Simulation summary

| Compound | Symmetry | System | Functional | Remark | Result |
|---|---|---|---|---|---|
| orthorhombic InLaTe2 | Amm2 | holes | r²SCAN+SOC | The undoped crystal's own electrons and holes change the coefficient by 10 μV/K or more up to 10¹⁹ per cm³ at 600 K and up to 10²⁰ at 900 K, and the second set's often at heavier doping and lower temperature too. Those values, of which some even have their sign reversed, hang on the gap, and on giving electrons and holes the same relaxation time. r2SCAN usually makes a gap too narrow. HSE06 gives these bands a gap of 0.41 eV | highest power factor over relaxation time (with a coefficient of at least 100 microvolt per K, 300 K) 6.8 ×10¹⁰ W/(m K² s); highest power factor over relaxation time (with a coefficient of at least 100 microvolt per K, 600 K) 17 ×10¹⁰ W/(m K² s); highest power factor over relaxation time (with a coefficient of at least 100 microvolt per K, 900 K) 40 ×10¹⁰ W/(m K² s) |
| triclinic CrF5SZn | P1 | - | r²SCAN+U shifted to the HSE06 gap | - | refractive index at long wavelengths 1.65; electronic permittivity 2.71; refractive index at 589 nm 1.69; birefringence at long wavelengths 0.188; birefringence at 589 nm 0.232; onset of direct absorption at 1 per μm 2.72 eV |
| orthorhombic ordered LaAs0.25P0.75 | Cmmm | (110) surface plane, outermost layer half a plane of AsP, subsurface 2 La | r²SCAN+rVV10 | - | tensile surface stress averaged over directions -0.4 N/m |
| monoclinic C3KN3O4 | C2/m | - | r²SCAN+SOC | The undoped crystal's own electrons and holes change the coefficient by 10 μV/K or more up to 10¹⁸ per cm³ at 900 K, and the second set's often at heavier doping and lower temperature too. Those values hang on the gap, and on giving electrons and holes the same relaxation time. r2SCAN usually makes a gap too narrow. HSE06 gives these bands a gap of 1.61 eV | undoped Seebeck coefficient (best conducting, 600 K) -183 μV/K; undoped Seebeck coefficient (best conducting, 900 K) -126 μV/K; undoped Seebeck coefficient (second, 600 K) 683 μV/K; undoped Seebeck coefficient (second, 900 K) 540 μV/K; undoped Seebeck coefficient (third, 600 K) 115 μV/K; undoped Seebeck coefficient (third, 900 K) 64 μV/K |
| RbCu2VS4 | Ama2 | Mg on Cu's site, site 4a at 0 0 0.26, in the growth that favours it most | r²SCAN with HSE06 band edges | - | formation energy with Fermi level in mid gap 1.15 eV |
| triclinic C26H24CuF2N4O8 | P-1 | - | HSE06 | - | computed least direct gap 3.99 eV |
| La3Rh2Ag2Si4 | Immm | - | r²SCAN | - | volume 21 Å³/atom |
| tetragonal AgHf2Nb | P4/mmm | (110) surface plane, slab thickness = 9.5 Å | r²SCAN | - | mean distance to the nearest neighbour 2.846 Å; distance between the film's outermost nuclei 7.161 Å; shortest distance between two atoms 2.814 Å |
| tetragonal Os2Si2Th | I4/mmm | - | r²SCAN, from the optical spectrum | - | plasma energy of the free electrons 4.34 eV |
| Ca3Al2Hf2SiO12 | I41/acd | - | r²SCAN | - | bulk modulus 141 GPa |
| cotunnite-type CaH2 | Pnma | interstitial Ca | r²SCAN with HSE06 band edges | - | transition level above valence band (+2/+1) 2.92 eV; transition level below conduction band (+2/+1) 1.13 eV; transition level above valence band (+1/0) 3.15 eV; transition level below conduction band (+1/0) 0.90 eV |
| post-aragonite calcium carbonate | - | under 8 GPa pressure | r²SCAN | - | longest distance from C to its first shell of neighbours 1.295 Å; change in volume -8.374 % |
| wurtzite beryllium selenide | P6_3mc | interstitial Be (Be_i), at the chemical potential limit most favorable to the defect | r²SCAN with HSE06 band edges | - | formation energy with Fermi level in mid gap 4.04 eV |
| rhombohedral KPt2S3 | R-3m | holes | r²SCAN+SOC | The undoped crystal's own electrons and holes change the coefficient by 10 μV/K or more up to 10¹⁸ per cm³ at 900 K, and the second set's often at heavier doping and lower temperature too. Those values hang on the gap, and on giving electrons and holes the same relaxation time. r2SCAN usually makes a gap too narrow. HSE06 gives these bands a gap of 2.03 eV | Seebeck coefficient at 900 K (doping 1e+18 per cm³) 608 μV/K; Seebeck coefficient at 900 K (doping 1e+19 per cm³) 580 μV/K; Seebeck coefficient at 900 K (doping 1e+20 per cm³) 383 μV/K; Seebeck coefficient at 900 K (doping 1e+21 per cm³) 188 μV/K |
| C16H20S2 | C2221 | - | r²SCAN+rVV10 | - | distance to the next valence band 0.00 eV |
| monoclinic Pd2Pt4V | C2/m | - | r²SCAN | - | mean Bader charge (V) 1.39 e; mean Bader charge (Pd) -0.15 e; mean Bader charge (Pt) -0.27 e |
| ZrW2 on AlAs(001) | - | - | r²SCAN | - | interface energy 0.51 J/m² |
| tetragonal PaSe4Th3 | I4/mmm | - | r²SCAN+rVV10 | - | formation energy -1.6 eV/atom |
| Co2Ge | Pnma | - | r²SCAN | metallic, and in good metals electrons carry most of the heat | bulk over shear modulus 2.35; longitudinal sound speed 5.83 km/s; transverse sound speed 3.04 km/s; mean sound speed 3.40 km/s; Debye temperature 450 K; minimum lattice thermal conductivity 1.3 W/(m K) |
| CuAu(101)/ZrN(110) stack | - | - | r²SCAN+rVV10 | - | work of separation 3.01 J/m²; work of adhesion (at most twice the metal's surface energy) 2.81 J/m²; contact angle 0 degrees; spacing 2.18 Å |
| Ca2SnO4 | P-62m | temperature: 300 | Boltzmann equation in PET-MAD, on a structure that the potential relaxed and DFT didn't | - | mean lattice thermal conductivity at 300 K by the Boltzmann equation in a learned potential 3.99 W/(m K); lattice thermal conductivity in its best direction at 300 K by the Boltzmann equation in a learned potential 7.30 W/(m K); lattice thermal conductivity in its worst direction at 300 K by the Boltzmann equation in a learned potential 2.33 W/(m K); ratio of the best direction's lattice thermal conductivity to the worst's at 300 K by the Boltzmann equation in a learned potential 3.14; mean lattice thermal conductivity with one isotope of each element at 300 K by the Boltzmann equation in a learned potential 4.02 W/(m K); mean width of the phonons, as a share of their frequency, at 300 K by the Boltzmann equation in a learned potential 3.04 % |
| trigonal ordered Ta0.5Nb1.5GaC | P3m1 | - | r²SCAN | - | density 8.99 g/cm³; energy above competing phases 5 meV/atom; cohesive energy 6.60 eV/atom; states at Fermi level 0.42 per eV per atom |
| tetragonal ordered LiMg0.5Cd0.5P | P-4m2 | - | r²SCAN | - | bulk modulus 58 GPa |
| MoFeGa | Imm2 | spins parallel | HSE06 | doubtful: it relaxed to a cell whose proportions differ from the given one's by over 8% | density of states within about 0.4 eV of the Fermi level 0.430 states/eV per atom; spin polarisation near the Fermi level -29.77 %; largest spin moment on one atom 3.074 μB |
| cubic ordered BaHf0.5Zr0.5S3 | Fm-3m | - | r²SCAN+SOC | - | valence split off energy 0.046 eV; valence spin splitting 0.00 meV; valence spin splitting coefficient α 0.00 eV Å; conduction split off energy 0.13 eV; conduction spin splitting 0.00 meV |
| NaHoCl4 | P2/c | - | r²SCAN+rVV10 | 4f levels left out | energy above hull 9 meV/atom; density 3.46 g/cm³ |
| orthorhombic perovskite strontium molybdate(IV) | Imma | (001) in-plane biaxial strain of +1.6% | r²SCAN | - | longest distance from Sr to its first shell of neighbours 2.852 Å; strain normal to the (001) plane -1.462 % |
| rock-salt MgO(100) covered by cubic GaN(100) | - | - | r²SCAN+rVV10 | - | work of separation 1.13 J/m²; shortest distance across 1.94 Å; interface dipole 1.13 eV |
| hexagonal Hf3NiPt2Zn3 | P-62m | - | r²SCAN | - | resistivity times mean free path along worst axis 22.6 ×10⁻¹⁶ Ω m² |
| La4AgTe3 | P2/c | (10-1) surface | r²SCAN+rVV10 | - | work function 3.0 eV |
| monoclinic Cu3SSe3Sn | Cm | - | r²SCAN | - | interband ε2 (3 eV) 4.1; interband ε2 (5 eV) 8.3 |
| tetragonal P2PrRu2 | I4/mmm | (100) surface plane, slab thickness = 8.1 Å | GGA-PBEsol | - | work function 4.0 eV |